Calculated properties

[HSE06] MgHF (Pmn21): calculated least direct gap = 6.38 eV, calculated band gap with spin-orbit coupling = 6.05 eV
[r²SCAN] titanite-type CaSi2O5 (C2/c): static dielectric constant = 9.8
[r2SCAN with HSE06 band edges] Ca2TiSnSi2O10 (P-1), N on O's site, site 2i at 0.1 0.68 0.87 (remark: further charges may be stable): zero phonon line (electron capture at charge 0) = 2.92 eV, relaxation energy (electron capture at charge 0) = 1.55 eV, mean phonon energy (electron capture at charge 0) = 64 meV, lower bound on the Huang Rhys factor (electron capture at charge 0) = 24.1, classical barrier to nonradiative capture (electron capture at charge 0) = 0.30 eV, emission peak if radiative (electron capture at charge 0) = 1.37 eV
[r²SCAN] a-SiO2/(Y,B)Ox/a-HfO2 (Y:B = 75:25 in the interlayer) (remark: a learned potential made the glass): threshold shift = -0.289 V, added thickness = 2.43 Å, energy per cation from its crystalline oxide = -0.055 eV
[r²SCAN] HfZrS (C2/m): colour CIELAB (L*) = 76, colour CIELAB (a*) = -6, colour CIELAB (b*) = 1, colour CIELAB (C*) = 6
[Boltzmann equation in PET-MAD, on a structure that the potential relaxed and DFT didn't, with Ca's mass set to 173] Tl2CaTe2 (R-3m, #166), temperature: 300, mass of: Ca, mass: 173.0: mean lattice thermal conductivity at 300 K by the Boltzmann equation in a learned potential, with one element's mass changed = 1.00 W/(m K), lattice thermal conductivity in its best direction at 300 K by the Boltzmann equation in a learned potential, with one element's mass changed = 1.18 W/(m K), lattice thermal conductivity in its worst direction at 300 K by the Boltzmann equation in a learned potential, with one element's mass changed = 0.63 W/(m K), ratio of the best direction's lattice thermal conductivity to the worst's at 300 K by the Boltzmann equation in a learned potential, with one element's mass changed = 1.88, mean lattice thermal conductivity with one isotope of each element at 300 K by the Boltzmann equation in a learned potential, with one element's mass changed = 1.00 W/(m K), mean width of the phonons, as a share of their frequency, at 300 K by the Boltzmann equation in a learned potential, with one element's mass changed = 2.70 %
[TM] WCo5 (Cmmm, #65): density of states within about 0.2 eV of the Fermi level = 1.035 states/eV per atom, spin polarisation near the Fermi level = -42.23 %, largest spin moment on one atom = 1.363 μB
[r²SCAN] MgIrP (P21/c): elastic constant (C44) = 92.4 GPa, elastic constant (C55) = 73.0 GPa, elastic constant (C66) = 54.2 GPa, elastic constant (C15) = 13.8 GPa, elastic constant (C25) = 12.6 GPa, elastic constant (C35) = 18.5 GPa
[r²SCAN] Sr2ScO3Cl (P4/nmm, #129): calculated band gap = 4.61 eV
[HSEsol] In2HfS3 (P2_1/m, #11): magnetic moment = 0.00 μB per atom
[r²SCAN] AgPaVS4 (Imma, #74): magnetic moment = 0.00 μB per atom
[r2SCAN+rVV10] C13H17BrO3 (P2_1, #4): electron density of states mass = 8.4 m_e, effective density of conduction states at 300 K = 6.1e+20 per cm³, distance to the next conduction band = 0.00 eV, hole mass = 4.2 m_e, hole density of states mass = 3.3 m_e, effective density of valence states at 300 K = 1.5e+20 per cm³
[r²SCAN] Mg3Ga10Ge3P16 (P-43n, #218): density = 3.68 g/cm³, energy above competing phases = 12 meV/atom, cohesive energy = 3.57 eV/atom
[r2SCAN+rVV10] RbKLiAs (R3m, #160): energy above hull = 83 meV/atom, cohesive energy = 2.11 eV/atom, density = 2.71 g/cm³
[r²SCAN] Mg2W3O8 (P6_3mc, #186) (remark: without LO-TO splitting): highest zone-center phonon = 843 cm⁻¹
[HSE06] Cu2In2S3Te (C2, #5): formation energy = -0.55 eV per atom